Calculations on TaAlBa2O6 in No. 123 with DFT-PBEsol yield a volume of the conventional unit cell (Z = 1) of 127.1 Å³.
Calculations on AcCs3I6 in No. 148 with DFT-PBE yield a unit-cell volume (hexagonal axes, 60 atoms) of 3916 Å³ and a volume per atom of 65.27 Å³.
With DFT-r2SCAN, we obtain for CrFeSr2AsO3 in No. 129 a cell volume V (16 atoms) of 244.2 Å³.
Calculations on GaS in No. 166 with rev-vdW-DF2 yield a volume of the unit cell (hexagonal axes, 12 atoms) of 261.7 Å³.
Calculations on MoMnIrNi in Pmmm with r2SCAN+rVV10 (remark: doubtful) yield a cell volume V (4 atoms) of 52.30 Å³ and a volume per atom of 13.07 Å³.
With DFT-PBEsol, we obtain for CaCs2I4 in No. 139 a unit cell volume (Z = 2) of 688.8 Å³.
Calculations on Sc16CsN16 in No. 121 with DFT-r2SCAN yield a volume of the conventional unit cell (132 atoms) of 1814 Å³.
With DFT-r2SCAN, we obtain for PtSc2P in No. 38 a unit cell volume (Z = 2) of 144.8 Å³.
With DFT-PBEsol, we obtain for HfNb2Si2C5 in P3m1 a unit cell volume (Z = 1) of 127.8 Å³.
Calculations on PtAgRb2Br6 in No. 139 with HSEsol yield a volume of the unit cell of 1184 Å³, a number of atoms in the cell of 40 and a volume per atom of 29.61 Å³.
With DFT-r2SCAN, we obtain for SnZnSc in No. 194 a cell volume V of 247.1 Å³ and a number of formula units Z of 4.
Calculations on ordered PtCd0.5Zn0.5 in No. 139 with DFT-r2SCAN yield a volume of the conventional unit cell of 125.3 Å³ and a number of atoms in the cell of 8.
With DFT-HSE06, we obtain for Ba2Mg2PbGe in Imma a cell volume of 759.9 Å³ and a number of atoms in the cell of 24.
Calculations on CdAg in No. 123 with DFT-r2SCAN (remark: doubtful: it relaxed to a cell whose proportions differ from the given one's by over 8%) yield a volume of the unit cell of 37.51 Å³ and a number of atoms in the cell of 2.
With PBE+D3(BJ), we obtain for ZnSiN2 in No. 187 a cell volume V of 46.19 Å³ and a number of formula units Z of 1.
With MACE-MPA-0 (machine-learned potential), we obtain for Pt3Co3MoTi in No. 115 a volume of the conventional unit cell (8 atoms) of 110.8 Å³.